First-principles data

Calculations on the (111) surface of NaLiCa4Sb2O2 (I4/mmm) with r2SCAN+rVV10 yield a surface formation energy of 1.09 J m⁻².
With r2SCAN+rVV10, we obtain for the (100) surface of LaSbS (P4/nmm) (ending in half a plane of LaSbS over LaSbS) a surface formation energy of 1.02 J m⁻².
With MACE-MPA-0 (machine-learned potential), we obtain for the (11-20) surface of Cr4InAlC2 (P-6m2) (4.3 Å film) a surface formation energy of 2.14 J m⁻².
Calculations on the (-121) surface of Ag3NiPd6Se8 (P1) with DFT (r2SCAN) yield a surface formation energy of 0.73 J m⁻².
With r2SCAN+rVV10, we obtain for the (01-15) facet of rhombohedral GaSbTeZn (R3m) (remark: may be polar) a surface formation energy of 0.72 J m⁻².
With DFT (r2SCAN), we obtain for the (1 1 0) facet of cubic FeNi2Zn (Fm-3m) a surface formation energy of 1.83 J m⁻².
Calculations on the (1 1 1) facet of orthorhombic SnSr2 (Pnma) with DFT (r2SCAN) yield a surface formation energy of 0.60 J m⁻².
Calculations on the (1 0 0) facet of orthorhombic O6Sc2Sr3 (Cmce) with DFT (r2SCAN) yield a surface formation energy of 1.06 J m⁻².
With DFT (r2SCAN), we obtain for the (11-21) facet of hexagonal DyPdZn (P-62m) a surface formation energy of 1.19 J m⁻².
Calculations on the (10-11) surface of LuAg3Sb2S6 (R3) with r2SCAN+rVV10 (remark: may be polar) yield a surface formation energy of 0.70 J m⁻².
With DFT (r2SCAN), we obtain for the (10-17) facet of rhombohedral Ca2CuPd3 (R-3m) a surface formation energy of 1.20 J m⁻².
With r2SCAN+rVV10, we obtain for the (1 1 -1) facet of monoclinic Al2Cu2SeTe3 (C2) a surface formation energy of 0.53 J m⁻².
Calculations on the (1 1 0) facet of orthorhombic O7Pb2Ta2 (Cmc21) with DFT (r2SCAN) yield a surface formation energy of 0.74 J m⁻².
Calculations on the (1 1 0) facet of tetragonal Pb4SSe2Te (P4/mmm) (t_film = 6.2 Å) with DFT (r2SCAN) yield a surface formation energy of 0.11 J m⁻².
With DFT (r2SCAN), we obtain for the (1 1 -1) facet of monoclinic BaCaCuO3 (C2/m) (top layer Ca, then 2 O) a surface formation energy of 0.84 J m⁻².
Calculations on the (010) surface of Bi2O2S (Pnnm) with r2SCAN+rVV10 (remark: may be polar) yield a surface formation energy of 1.55 J m⁻².
With r2SCAN+rVV10, we obtain for the (2 0 1) facet of orthorhombic Hg3In4S (Cmmm) a surface formation energy of 0.46 J m⁻².
With DFT (r2SCAN), we obtain for the (0 0 1) facet of tetragonal In2MgTe4 (I-4) a surface formation energy of 0.47 J m⁻².
With r2SCAN+rVV10, we obtain for the (1 0 0) facet of tetragonal As4HgMgSn2 (I-4) a surface formation energy of 0.69 J m⁻².
With DFT (r2SCAN), we obtain for the (401) surface of YZr5N4 (C2/m) a surface formation energy of 1.96 J m⁻².
Calculations on the (001) surface of IrCu2Zn (P4/nmm) with DFT (r2SCAN) yield a surface formation energy of 1.60 J m⁻².
Calculations on the (10-11) facet of rhombohedral Hf2MgRh4Zn (R-3m) (top layer a half-occupied layer of Mg, then Rh) with DFT (r2SCAN) yield a surface formation energy of 2.34 J m⁻².
Calculations on the (11-20) surface of In3GaAsSb3 (R3m) (11.2 Å film) with vdW-DF3-opt2 (remark: doubtful: it includes the strain energy of another functional's geometry) yield a surface formation energy of 0.50 J m⁻².
Calculations on the (1 0 1) facet of tetragonal In2ScY2 (P4/mbm) (t_film = 7.6 Å) with DFT (LDA) (remark: doubtful: it includes the strain energy of another functional's geometry) yield a surface formation energy of 1.35 J m⁻².
With DFT (r2SCAN), we obtain for the (10-14) facet of hexagonal SnYZn (P63/mmc) a surface formation energy of 1.04 J m⁻².
Calculations on the (1 0 0) facet of monoclinic Mn2O14P4Si (C2/c) (top layer Mn, then O) with r2SCAN+U yield a surface formation energy of 0.80 J m⁻².
With DFT (r2SCAN), we obtain for the (2 0 1) facet of orthorhombic Br2Yb (Pnnm) a surface formation energy of 0.34 J m⁻².
Calculations on the (100) surface of AgCu3 (P4/nmm) (4.1 Å film) with DFT (r2SCAN) yield a surface formation energy of 1.53 J m⁻².
Calculations on the (100) surface of tetragonal TlS (I4/mcm) (11.5 Å film) with DFT (PBEsol) yield a surface formation energy of 0.19 J m⁻².
With DFT (r2SCAN), we obtain for the (100) surface of Sc5PSe4 (I4/m) (8.5 Å film) a surface formation energy of 0.92 J m⁻².
Calculations on the (1 0 0) facet of tetragonal AgAuF6Pd (P42nm) (top layer F, then 2 F) with DFT (r2SCAN) yield a surface formation energy of 0.44 J m⁻².
With DFT (r2SCAN), we obtain for the (11-23) surface of Li3TbTe3 (R-3) a surface formation energy of 0.32 J m⁻².